Calculated properties

At the LDA level, Al3S4 (space group C2/m, monoclinic) shows a unit-cell volume (Z = 2) of 236.8 Å³. According to r2SCAN+U, Bi10Fe8O27 (space group Cm, monoclinic) has a unit-cell volume (90 atoms) of 1273 Å³. According to PBE+U, K3Co2O4 (space group Cmcm, orthorhombic) has a volume of the conventional unit cell of 606.6 Å³ and a number of atoms in the cell of 36. At the mBEEF level, Hf3TiN4 (space group P4/mmm) shows a unit-cell volume (8 atoms) of 87.42 Å³. According to BEEF-vdW, SrIr5 (space group P6/mmm, hexagonal) has a conventional cell volume of 110.4 Å³ and a number of atoms in the cell of 6. According to PBE, In5GaP6 (space group P3m1) has a conventional cell volume of 306.1 Å³ and a number of atoms in the cell of 12. At the vdW-DF2 level, As2S2Te (space group R3m, rhombohedral) shows a unit cell volume (hexagonal axes, Z = 3) of 391.5 Å³. According to PET-OMat-S (machine-learned potential), ZnScInSSe3 (space group P1, triclinic) has a cell volume of 194.5 Å³ and a number of formula units Z of 1. At the rMS-RPBEl level, Ca2LaY (space group P4mm) shows a volume of the conventional unit cell (4 atoms) of 161.2 Å³. At the PBEsol level, CaLaPd2As2 (space group P-3m1, trigonal) shows a volume of the conventional unit cell (Z = 1) of 127.5 Å³ and a volume per atom of 21.25 Å³. According to MACE-MPA-0 (machine-learned potential), HgZn4S5 (space group R3m, rhombohedral) has a cell volume (hexagonal axes) of 643.7 Å³ and a number of formula units Z of 3. At the r2SCAN level, BaCa2FeO5 (space group Immm, orthorhombic) shows a conventional cell volume of 241.3 Å³ and a number of atoms in the cell of 18.